- Ca2Ga3Pt2Sn (space group Cm, no. 8): r2SCAN meta-GGA electronic DOS at the Fermi energy 0.33 per eV per atom
- NiSr2Zn (space group R3m, no. 160): r2SCAN+rVV10 electronic DOS at the Fermi energy 0.62 per eV per atom
- CSc3Si (space group P4/mbm, no. 127): r2SCAN meta-GGA electronic DOS at the Fermi energy 0.50 per eV per atom
- Hf6SnSb2 (space group P-62m): r2SCAN meta-GGA electronic DOS at the Fermi energy 0.29 per eV per atom
- O5Ra4Rb (space group C2/m, no. 12): r2SCAN meta-GGA electronic DOS at the Fermi energy 0.37 per eV per atom
- CsNa2Te2 (space group P21/m, no. 11): r2SCAN+rVV10 electronic DOS at the Fermi energy 0.056 per eV per atom
- AlCuSc2 (space group Fm-3m, no. 225): r2SCAN meta-GGA electronic DOS at the Fermi energy 0.62 per eV per atom
- Au6Ca3CuGe4 (space group Imm2, no. 44): r2SCAN meta-GGA electronic DOS at the Fermi energy 0.32 per eV per atom